DFT results

We ran DFT-r2SCAN on Pd9Si2 (palladium silicide) in No. 62 (at 300 K) (remark: metallic, and in good metals electrons carry most of the heat; the lattice part leaves out scattering by electrons, so may be too high) and found that its lattice thermal conductivity within one 100 nm grain (a) is 1.4 W/(m K), its lattice thermal conductivity within one 100 nm grain (b) is 1.3 W/(m K) and its lattice thermal conductivity within one 100 nm grain (c) is 1.1 W/(m K). We ran r2SCAN+rVV10 on V3WSe8 (vanadium tungsten selenide) in No. 8 (at 300 K) and found that its lattice thermal conductivity within one 100 nm grain (a) is 0.91 W/(m K), its lattice thermal conductivity within one 100 nm grain (b) is 16 W/(m K) and its lattice thermal conductivity within one 100 nm grain (c) is 8.0 W/(m K). We ran r2SCAN+rVV10 on tetradymite (Bi14Te13S8) (at 300 K) and found that its lattice thermal conductivity within one 100 nm grain (a) is 1.0 W/(m K), its lattice thermal conductivity within one 100 nm grain (b) is 1.0 W/(m K) and its lattice thermal conductivity within one 100 nm grain (c) is 0.26 W/(m K). We ran DFT-r2SCAN on Al2S3 (aluminum sulfide) in No. 167 (at 600 K) and found that its lattice thermal conductivity within one 100 nm grain (a) is 4.0 W/(m K), its lattice thermal conductivity within one 100 nm grain (b) is 4.0 W/(m K) and its lattice thermal conductivity within one 100 nm grain (c) is 5.1 W/(m K). We ran DFT-r2SCAN on ZnMoN2 (zinc molybdenum nitride) in No. 186 (at 300 K) and found that its lattice thermal conductivity within one 100 nm grain (a) is 18 W/(m K), its lattice thermal conductivity within one 100 nm grain (b) is 18 W/(m K) and its lattice thermal conductivity within one 100 nm grain (c) is 8.1 W/(m K). We ran r2SCAN+U on Co2O5P in No. 15 (at 300 K) and found that its lattice thermal conductivity within one 100 nm grain (a) is 5.8 W/(m K), its lattice thermal conductivity within one 100 nm grain (b) is 5.3 W/(m K) and its lattice thermal conductivity within one 100 nm grain (c) is 4.4 W/(m K). We ran DFT-r2SCAN on SrCaGa2N2 (strontium calcium gallium nitride) in No. 99 (at 600 K) (remark: metallic, and in good metals electrons carry most of the heat; the lattice part leaves out scattering by electrons, so may be too high) and found that its lattice thermal conductivity within one 100 nm grain (a) is 1.2 W/(m K), its lattice thermal conductivity within one 100 nm grain (b) is 1.2 W/(m K) and its lattice thermal conductivity within one 100 nm grain (c) is 0.77 W/(m K). When CdZnS2 (cadmium zinc sulfide) in No. 115 (at 300 K) is calculated with DFT-r2SCAN, the lattice thermal conductivity within one 100 nm grain (a) is 6.8 W/(m K), the lattice thermal conductivity within one 100 nm grain (b) is 6.8 W/(m K) and the lattice thermal conductivity within one 100 nm grain (c) is 4.9 W/(m K). We ran r2SCAN+U on MnUO4 (manganese uranium oxide) in No. 74 (at 300 K) and found that its lattice thermal conductivity within one 100 nm grain (a) is 5.3 W/(m K), its lattice thermal conductivity within one 100 nm grain (b) is 6.5 W/(m K) and its lattice thermal conductivity within one 100 nm grain (c) is 3.8 W/(m K). We ran DFT-r2SCAN on YMoN3 (yttrium molybdenum nitride) in No. 15 (at 300 K) and found that its lattice thermal conductivity within one 100 nm grain (a) is 3.8 W/(m K), its lattice thermal conductivity within one 100 nm grain (b) is 2.9 W/(m K) and its lattice thermal conductivity within one 100 nm grain (c) is 6.2 W/(m K). We ran DFT-r2SCAN on Gd2Ti4O11 (gadolinium titanium oxide) in No. 15 (at 600 K) and found that its lattice thermal conductivity within one 100 nm grain (a) is 1.4 W/(m K), its lattice thermal conductivity within one 100 nm grain (b) is 2.1 W/(m K) and its lattice thermal conductivity within one 100 nm grain (c) is 1.9 W/(m K). We ran r2SCAN+rVV10 on delta-GeS2 (at 600 K) and found that its lattice thermal conductivity within one 100 nm grain (a) is 0.81 W/(m K), its lattice thermal conductivity within one 100 nm grain (b) is 0.81 W/(m K) and its lattice thermal conductivity within one 100 nm grain (c) is 0.98 W/(m K). We ran r2SCAN+U on ZnNiF6 (zinc nickel fluoride) in No. 148 (at 300 K) and found that its lattice thermal conductivity within one 100 nm grain (a) is 4.2 W/(m K), its lattice thermal conductivity within one 100 nm grain (b) is 4.2 W/(m K) and its lattice thermal conductivity within one 100 nm grain (c) is 5.7 W/(m K). We ran DFT-r2SCAN on wurtzite-stannite CdCu2SiSe4 (at 300 K) and found that its lattice thermal conductivity within one 100 nm grain (a) is 1.5 W/(m K), its lattice thermal conductivity within one 100 nm grain (b) is 1.1 W/(m K) and its lattice thermal conductivity within one 100 nm grain (c) is 1.4 W/(m K). When ZnO (zinc oxide) in No. 186 (at 300 K) is calculated with DFT-r2SCAN, the lattice thermal conductivity within one 100 nm grain (a) is 19 W/(m K), the lattice thermal conductivity within one 100 nm grain (b) is 19 W/(m K) and the lattice thermal conductivity within one 100 nm grain (c) is 13 W/(m K). We ran r2SCAN+rVV10 on Ba2Ca2Sb2O in I4/mmm (at 300 K) and found that its lattice thermal conductivity within one 100 nm grain (a) is 2.9 W/(m K), its lattice thermal conductivity within one 100 nm grain (b) is 2.9 W/(m K) and its lattice thermal conductivity within one 100 nm grain (c) is 0.89 W/(m K). When AgMgC2O6 in No. 2 (at 600 K) is calculated with DFT-r2SCAN, the lattice thermal conductivity within one 100 nm grain (a) is 3.6 W/(m K), the lattice thermal conductivity within one 100 nm grain (b) is 2.7 W/(m K) and the lattice thermal conductivity within one 100 nm grain (c) is 2.5 W/(m K). We ran r2SCAN+rVV10 on SbSiSe3 in R-3 (at 300 K) and found that its lattice thermal conductivity within one 100 nm grain (a) is 1.7 W/(m K), its lattice thermal conductivity within one 100 nm grain (b) is 1.7 W/(m K) and its lattice thermal conductivity within one 100 nm grain (c) is 0.46 W/(m K). When Ba2YF7 (barium yttrium fluoride) in No. 14 (at 300 K) is calculated with DFT-r2SCAN, the lattice thermal conductivity within one 100 nm grain (a) is 1.1 W/(m K), the lattice thermal conductivity within one 100 nm grain (b) is 1.1 W/(m K) and the lattice thermal conductivity within one 100 nm grain (c) is 1.2 W/(m K). When CdS (cadmium sulfide) in No. 136 (at 300 K) is calculated with r2SCAN+rVV10, the lattice thermal conductivity within one 100 nm grain (a) is 2.6 W/(m K), the lattice thermal conductivity within one 100 nm grain (b) is 2.6 W/(m K) and the lattice thermal conductivity within one 100 nm grain (c) is 4.0 W/(m K). When HgZn3S4 (mercury zinc sulfide) in No. 31 (at 300 K) is calculated with DFT-r2SCAN, the lattice thermal conductivity within one 100 nm grain (a) is 2.3 W/(m K), the lattice thermal conductivity within one 100 nm grain (b) is 1.7 W/(m K) and the lattice thermal conductivity within one 100 nm grain (c) is 2.3 W/(m K). When Nd4Si2O7Se3 in No. 141 (at 600 K) is calculated with DFT-r2SCAN, the lattice thermal conductivity within one 100 nm grain (a) is 0.89 W/(m K), the lattice thermal conductivity within one 100 nm grain (b) is 0.89 W/(m K) and the lattice thermal conductivity within one 100 nm grain (c) is 0.67 W/(m K). When Cu2BaSiSeS3 in No. 1 (at 300 K) is calculated with DFT-r2SCAN, the lattice thermal conductivity within one 100 nm grain (a) is 0.67 W/(m K), the lattice thermal conductivity within one 100 nm grain (b) is 0.83 W/(m K) and the lattice thermal conductivity within one 100 nm grain (c) is 0.52 W/(m K). We ran r2SCAN+U on In2VO5 (indium vanadium oxide) in No. 33 (at 600 K) and found that its lattice thermal conductivity within one 100 nm grain (a) is 2.3 W/(m K), its lattice thermal conductivity within one 100 nm grain (b) is 2.0 W/(m K) and its lattice thermal conductivity within one 100 nm grain (c) is 2.8 W/(m K). We ran r2SCAN+rVV10 on BaTaNbS6 (barium tantalum niobium sulfide) in No. 143 (at 300 K) and found that its lattice thermal conductivity within one 100 nm grain (a) is 0.76 W/(m K), its lattice thermal conductivity within one 100 nm grain (b) is 0.76 W/(m K) and its lattice thermal conductivity within one 100 nm grain (c) is 0.46 W/(m K). When alphaII-VO5P (at 300 K) is calculated with r2SCAN+rVV10, the lattice thermal conductivity within one 100 nm grain (a) is 11 W/(m K), the lattice thermal conductivity within one 100 nm grain (b) is 11 W/(m K) and the lattice thermal conductivity within one 100 nm grain (c) is 2.1 W/(m K). We ran DFT-r2SCAN on GdCuO3 in Pnma (at 600 K) and found that its lattice thermal conductivity within one 100 nm grain (a) is 2.2 W/(m K), its lattice thermal conductivity within one 100 nm grain (b) is 5.2 W/(m K) and its lattice thermal conductivity within one 100 nm grain (c) is 2.9 W/(m K). We ran r2SCAN+U on NiMn2Ti3P6O24 in No. 146 (at 300 K) and found that its lattice thermal conductivity within one 100 nm grain (a) is 1.9 W/(m K), its lattice thermal conductivity within one 100 nm grain (b) is 1.9 W/(m K) and its lattice thermal conductivity within one 100 nm grain (c) is 1.7 W/(m K). When Sr2MnN3 (strontium manganese nitride) in No. 64 (at 600 K) is calculated with DFT-r2SCAN, the lattice thermal conductivity within one 100 nm grain (a) is 2.1 W/(m K), the lattice thermal conductivity within one 100 nm grain (b) is 1.4 W/(m K) and the lattice thermal conductivity within one 100 nm grain (c) is 1.7 W/(m K). When Cu3PtO6 in R3 (at 300 K) is calculated with DFT-r2SCAN, the lattice thermal conductivity within one 100 nm grain (a) is 6.2 W/(m K), the lattice thermal conductivity within one 100 nm grain (b) is 6.2 W/(m K) and the lattice thermal conductivity within one 100 nm grain (c) is 5.9 W/(m K). We ran DFT-r2SCAN on KBS2O8 in No. 130 (at 300 K) and found that its lattice thermal conductivity within one 100 nm grain (a) is 0.83 W/(m K), its lattice thermal conductivity within one 100 nm grain (b) is 0.83 W/(m K) and its lattice thermal conductivity within one 100 nm grain (c) is 3.3 W/(m K). When Sr3CaTe4 (strontium calcium telluride) in No. 65 (at 300 K) is calculated with r2SCAN+rVV10, the lattice thermal conductivity within one 100 nm grain (a) is 4.5 W/(m K), the lattice thermal conductivity within one 100 nm grain (b) is 4.2 W/(m K) and the lattice thermal conductivity within one 100 nm grain (c) is 4.8 W/(m K).